Formula	Symmetry	System	Theory	Calculated band gap [eV]
Cu$_2$ZnSi$_{0.083}$Ge$_{0.917}$Te$_4$	No. 121	chemically disordered alloy	DFT-HSE06	0.4